Computed values

Within PBE0, O on N's site next to P on Si's site in beta-Si3N4 (P63/m) (remark: some electrons of O_N–P_Si(-4) may be the host's own; O_N–P_Si(-4) may not be converged; the host may rearrange around O_N(-1); some electrons of P_Si(-3) may be the host's own) is found to have a binding energy for O_N[-] + P_Si[3-] -> (O_N–P_Si)[4-] (energy released on pairing) of 1.13 eV.
Interstitial C next to interstitial F in 4H-SiC (P63mc) was studied in DFT-HSE06 (remark: the host may rearrange around C_i–F_i(0)), where its binding energy for C_i[+] + F_i[-] -> (C_i–F_i)[0] (energy released on pairing) equals 1.55 eV.
Within DFT-HSE06, N on O's site next to Sr on Hf's site in monoclinic HfO2 (P21/c) (remark: the host may rearrange around N_O(+3); the host may rearrange around Sr_Hf(0)) is found to have a binding energy for N_O[3+] + Sr_Hf[0] -> (N_O–Sr_Hf)[3+] (energy released on pairing) of 2.84 eV.
Within DFT-HSE06, a vacancy of Zn next to a vacancy of Zn in InGaZnO4 (P2/m) (an ordered alloy) (remark: v_Zn–v_Zn can rearrange into a lower defect) is found to have a binding energy for v_Zn[2-] + v_Zn[-] -> (v_Zn–v_Zn)[3-] (energy released on pairing) of -0.13 eV.
An Y–H defect pair (Y_Ca–H_i) in Ca1 F2 (Fm-3m) was studied in PBE0 (remark: the host may rearrange around Y_Ca–H_i(-2); the host may rearrange around Y_Ca(-1)), where its binding energy for Y_Ca[-] + H_i[-] -> (Y_Ca–H_i)[2-] (energy released on pairing) equals -0.07 eV.
A C–F defect pair (C_O–F_O) in bixbyite In2O3 was studied in PBE0 (remark: C_O–F_O(+7) may not be converged; C_O(+6) may not be converged), where its binding energy for C_O[6+] + F_O[+] -> (C_O–F_O)[7+] (energy released on pairing) equals -1.83 eV.
A Zn–vacancy defect pair (Zn_Al–v_O) in corundum (Al2O3) was studied in DFT-r2SCAN, where its binding energy for Zn_Al[0] + v_O[2+] -> (Zn_Al–v_O)[2+] (energy released on pairing) equals 0.84 eV, its binding energy for Zn_Al[-] + v_O[2+] -> (Zn_Al–v_O)[+] (energy released on pairing) equals 1.63 eV, its binding energy for Zn_Al[-] + v_O[+] -> (Zn_Al–v_O)[0] (energy released on pairing) equals 1.29 eV and its binding energy for Zn_Al[-] + v_O[0] -> (Zn_Al–v_O)[-] (energy released on pairing) equals 1.43 eV.
Within DFT-HSE06, Al on Ga's site next to C on Ga's site in wurtzite GaN (P63mc) is found to have a binding energy for EF at the VBM (energy released on pairing) of -0.03 eV, a binding energy for EF at midgap (energy released on pairing) of -0.07 eV, a binding energy for EF at the CBM (energy released on pairing) of -0.07 eV and a binding energy for neutral pair from neutral constituents (energy released on pairing) of -0.07 eV.
Ga on Ge's site next to Sn on Ge's site in diamond-cubic Ge (Fd-3m) was studied in DFT-r2SCAN, where its binding energy for Ga_Ge[-] + Sn_Ge[0] -> (Ga_Ge–Sn_Ge)[-] (energy released on pairing) equals -0.08 eV.
Within DFT-HSE06, a Zr–F defect pair (Zr_Si–F_i) in alpha-quartz SiO2 (P3221) (remark: Zr_Si–F_i can rearrange into a lower defect; F_i can rearrange into a lower defect) is found to have a binding energy for EF at midgap (energy released on pairing) of 0.92 eV, a binding energy for EF at the CBM (energy released on pairing) of 0.65 eV and a binding energy for neutral pair from neutral constituents (energy released on pairing) of 0.81 eV.
A C–H defect pair (C_i–H_i) in Si was studied in DFT-HSE06, where its binding energy for EF at the VBM (energy released on pairing) equals 2.07 eV, its binding energy for EF at midgap (energy released on pairing) equals 2.40 eV, its binding energy for EF at the CBM (energy released on pairing) equals 2.22 eV and its binding energy for neutral pair from neutral constituents (energy released on pairing) equals 2.76 eV.
Within DFT-r2SCAN, a Ta–vacancy defect pair (Ta_Sn–v_Sn) in tetragonal rutile SnO2 (remark: the host may rearrange around Ta_Sn–v_Sn(0); Ta_Sn–v_Sn can rearrange into a lower defect; the host may rearrange around v_Sn(-1); v_Sn can rearrange into a lower defect) is found to have a binding energy for Ta_Sn[+] + v_Sn[-] -> (Ta_Sn–v_Sn)[0] (energy released on pairing) of 2.01 eV.
Within DFT-r2SCAN, a Sr–vacancy defect pair (Sr_Hf–v_O) in Hf1 O4 Zr1 (Pc) (an ordered alloy) (remark: the host may rearrange around Sr_Hf–v_O(+2)) is found to have a binding energy for Sr_Hf[0] + v_O[2+] -> (Sr_Hf–v_O)[2+] (energy released on pairing) of 1.08 eV.
Ge on Al's site next to Sc on Al's site in wurtzite AlN (P63mc) was studied in DFT-r2SCAN, where its binding energy for Ge_Al[+] + Sc_Al[0] -> (Ge_Al–Sc_Al)[+] (energy released on pairing) equals 0.01 eV and its binding energy for Ge_Al[-] + Sc_Al[0] -> (Ge_Al–Sc_Al)[-] (energy released on pairing) equals 0.32 eV.
Within DFT-r2SCAN, an In–Li defect pair (In_Ga–Li_Ga) in beta-Ga2O3 (C2/m) is found to have a binding energy for In_Ga[0] + Li_Ga[0] -> (In_Ga–Li_Ga)[0] (energy released on pairing) of 0.00 eV, a binding energy for In_Ga[0] + Li_Ga[-] -> (In_Ga–Li_Ga)[-] (energy released on pairing) of 0.08 eV and a binding energy for In_Ga[0] + Li_Ga[2-] -> (In_Ga–Li_Ga)[2-] (energy released on pairing) of 0.00 eV.
A Li–Li defect pair (Li_Mg–Li_Mg) in Mg1 O1 was studied in PBE0, where its binding energy for Li_Mg[0] + Li_Mg[0] -> (Li_Mg–Li_Mg)[0] (energy released on pairing) equals 0.40 eV, its binding energy for Li_Mg[-] + Li_Mg[0] -> (Li_Mg–Li_Mg)[-] (energy released on pairing) equals 0.18 eV and its binding energy for Li_Mg[-] + Li_Mg[-] -> (Li_Mg–Li_Mg)[2-] (energy released on pairing) equals -0.48 eV.
Mg on Sc's site next to interstitial H in cubic Sc2O3 (Ia-3) was studied in PBE0, where its binding energy for Mg_Sc[0] + H_i[+] -> (Mg_Sc–H_i)[+] (energy released on pairing) equals 0.24 eV, its binding energy for Mg_Sc[-] + H_i[+] -> (Mg_Sc–H_i)[0] (energy released on pairing) equals 0.55 eV and its binding energy for Mg_Sc[-] + H_i[-] -> (Mg_Sc–H_i)[2-] (energy released on pairing) equals -0.21 eV.
Within DFT-HSE06, a Sr–Zr defect pair (Sr_La–Zr_La) in A-type La2O3 is found to have a binding energy for EF at midgap (energy released on pairing) of 0.22 eV and a binding energy for EF at the CBM (energy released on pairing) of -0.04 eV.
A Ga–Sc defect pair (Ga_Zr–Sc_Zr) in monoclinic ZrO2 (P21/c) was studied in DFT-HSE06 (remark: the host may rearrange around Ga_Zr–Sc_Zr(0)), where its binding energy for neutral pair from neutral constituents (energy released on pairing) equals 1.60 eV.
A Cl–P defect pair (Cl_Te–P_Te) in Cd1 Te1 was studied in DFT-HSE06 (remark: the host may rearrange around Cl_Te–P_Te(+2); the host may rearrange around P_Te(+1)), where its binding energy for Cl_Te[+] + P_Te[+] -> (Cl_Te–P_Te)[2+] (energy released on pairing) equals 0.15 eV.
A Li–N defect pair (Li_Zn–N_Se) in Se1 Zn1 was studied in DFT-HSE06 (remark: the host may rearrange around Li_Zn–N_Se(+1)), where its binding energy for EF at the VBM (energy released on pairing) equals 0.71 eV.
Within DFT-HSE06, a Cu–vacancy defect pair (Cu_Ga–v_As) in As1 Ga1 (remark: the host may rearrange around Cu_Ga–v_As(-3); v_As can rearrange into a lower defect) is found to have a binding energy for EF at the CBM (energy released on pairing) of 0.19 eV.
Within DFT-HSE06, a Zn–vacancy defect pair (Zn_Ga–v_Ga) in Ga1 Sb1 is found to have a binding energy for Zn_Ga[-] + v_Ga[-] -> (Zn_Ga–v_Ga)[2-] (energy released on pairing) of -0.14 eV, a binding energy for Zn_Ga[-] + v_Ga[2-] -> (Zn_Ga–v_Ga)[3-] (energy released on pairing) of -0.32 eV and a binding energy for Zn_Ga[-] + v_Ga[3-] -> (Zn_Ga–v_Ga)[4-] (energy released on pairing) of -0.66 eV.
Within DFT-HSE06, a vacancy of O next to interstitial H in anatase TiO2 (I41/amd) is found to have a binding energy for Fermi level at the host's own trapped hole's level (energy released on pairing) of -0.16 eV and a binding energy for EF at midgap (energy released on pairing) of -0.16 eV.
A B–F defect pair (B_Si–F_O) in Hf1 O4 Si1 (I41/amd) was studied in DFT-r2SCAN (remark: the host may rearrange around F_O(-1)), where its binding energy for B_Si[-] + F_O[-] -> (B_Si–F_O)[2-] (energy released on pairing) equals -0.29 eV.
Within DFT-HSE06, a vacancy–H defect pair (v_Y–H_i) in bixbyite Y2O3 is found to have a binding energy for EF at midgap (energy released on pairing) of 1.95 eV, a binding energy for EF at the CBM (energy released on pairing) of -0.91 eV and a binding energy for neutral pair from neutral constituents (energy released on pairing) of 4.62 eV.